tetragonal Y₂PtGe₂ (space group P4/mbm, tetragonal) by r²SCAN -> interband part of Im ε(ω) at a photon energy of 0.5 eV 30, interband part of Im ε(ω) at a photon energy of 0.75 eV 20, interband part of Im ε(ω) at a photon energy of 1 eV 19, interband part of Im ε(ω) at a photon energy of 1.25 eV 19, interband part of Im ε(ω) at a photon energy of 1.5 eV 15, interband part of Im ε(ω) at a photon energy of 2 eV 19
orthorhombic CaCrB₃O₇ (space group Cmme, orthorhombic) by r²SCAN+U -> single-crystal elastic constant C11 338 GPa, single-crystal elastic constant C12 115 GPa, single-crystal elastic constant C13 76.1 GPa, single-crystal elastic constant C22 453 GPa, single-crystal elastic constant C23 93.7 GPa, single-crystal elastic constant C33 398 GPa
CaNi5 (space group P6/mmm) by r²SCAN+rVV10, from the optical spectrum -> ω_p,intra 4.50 eV
Ca2Sn3O8 (space group C2/m) by r²SCAN -> enthalpy of formation -2.34 eV atom⁻¹
orthorhombic MnGaAlO₄ (space group Cmcm, orthorhombic) by r²SCAN+SOC -> MAE/V 0.052 MJ/m³, magnetic anisotropy energy (MAE) 0.026 meV per magnetic atom
orthorhombic Eu₂B₅O₉Cl (space group Pnn2, orthorhombic) by r²SCAN -> upper bound on the polarization switching barrier 175 meV atom⁻¹, upper bound on the polar well depth 145 meV atom⁻¹, upper bound on the ideal switching field 116 MV/cm, energy of the nonpolar reference structure relative to the polar phase 145 meV atom⁻¹
rhombohedral CdSnGe₂O₆ (space group R3, rhombohedral), same cell size and shape as MgSnGe₂O₆ by HSE -> theoretical band-gap energy 2.67 eV
orthorhombic In₃PAs₂ (space group Imm2, orthorhombic) by SCAN (remark: doubtful: it includes the strain energy of another functional's geometry) -> enthalpy of formation -0.33 eV atom⁻¹
rhombohedral elemental antimony (space group R3̄m, rhombohedral), (101̄0) biaxial strain, ε = +3% by GGA-PBEsol -> lowest zone-centre optic mode frequency (negative when imaginary) 85.55 1/cm
orthorhombic KGd₂CuS₄ (space group Cmcm, orthorhombic), at T = 300 K by r²SCAN -> Λ_median of heat-carrying phonons 36 nm, v_median of heat-carrying phonons 2.2 km/s, thermal-conductivity-weighted median phonon lifetime 16 ps
tetragonal SrCoS₂ (space group P4/nmm, tetragonal) by PBEsol+DMFT -> maximum long-time d-shell magnetic moment in the paramagnetic phase 0.621 μB, largest instantaneous d-shell moment m_inst 1.544 μB, m*/m_band 1.918
monoclinic MgScVO₄ (space group C2/m, monoclinic) by r²SCAN+U -> theoretical smallest direct gap 1.60 eV
monoclinic PdGeO₄ (space group C2/m, monoclinic) by r²SCAN+rVV10 -> compression modulus 88 GPa
tetragonal LiMnF₄ (space group I4₁md, tetragonal) by r²SCAN+U -> saturation magnetization 0.70 T
monoclinic V₂WO₈ (space group Cm, monoclinic), vanadium on the tungsten site by DD-RSH-CAM -> (0/-1) defect level above the top of the valence band 1.88 eV, (0/-1) defect level below the bottom of the conduction band 1.87 eV
orthorhombic SrAg₂GeS₄ (space group I222, orthorhombic) by r²SCAN+SOC (remark: The undoped crystal's own electrons and holes change the coefficient by 10 μV/K or more up to 10¹⁸ per cm³ at 900 K, and the second set's often at heavier doping and lower temperature too. Those values hang on the gap, and on giving electrons and holes the same relaxation time. r2SCAN usually makes a gap too narrow. HSE06 gives these bands a gap of 1.41 eV) -> thermopower S (undoped, a direction, 600 K) -203 μV/K, thermopower S (undoped, a direction, 900 K) -121 μV/K, intrinsic Seebeck coefficient along the b axis at 600 K -102 μV/K, intrinsic Seebeck coefficient along the b axis at 900 K -41 μV/K, thermopower S (undoped, c direction, 600 K) -282 μV/K, thermopower S (undoped, c direction, 900 K) -214 μV/K